Simulation summary

| compound | space group | functional | average nearest-neighbor distance around Si (CN = 5) [Å] | average nearest-neighbor distance around Ge (CN = 5) [Å] |
|---|---|---|---|---|
| Sr2Mg2Au2SiGe3 | C2 | r2SCAN | 2.582 | 2.664 |